DFT results

crystal; space group; method; result
N₃NbTaZr; No. 15; PET-MAD-S 1.6 (machine-learned potential); unit cell volume (Z = 4) 270.4 Å³
Cu₃Ru; No. 65; PET-MAD-S 1.6 (machine-learned potential); "unit cell volume 97.73 Å³; number of formula units Z 2"
KScO2; R-3m; PET-OMAD-S (machine-learned potential); "cell volume (hexagonal axes) 161.1 Å³; number of formula units Z 3; volume per atom 13.43 Å³"
ZrTaHf6; Amm2; OFR2; "volume of the conventional unit cell 341.5 Å³; number of formula units Z 2"
Cu₃Ir; No. 47; r²SCAN; unit cell volume (4 atoms) 49.40 Å³
Li₂MoNa₂O₄; No. 12; r²SCAN; "cell volume V 205.7 Å³; number of formula units Z 2"
Co₃Mo₃Ta₂; No. 38; PBE; volume of the unit cell (Z = 2) 232.8 Å³
RbPdCrF6; Imma; r²SCAN; volume of the conventional unit cell (Z = 4) 566.3 Å³
CsMnSSe; No. 71; r²SCAN; "volume of the unit cell 514.2 Å³; number of atoms in the cell 16"
AgIn₂KSe₂; No. 164; PBE; unit cell volume (6 atoms) 164.3 Å³
MnO₅V₄; No. 12; HSE06; "unit-cell volume 201.0 Å³; number of formula units Z 2; volume per atom 10.05 Å³"
CaCdNaSb; No. 216; LDA; unit cell volume (16 atoms) 396.2 Å³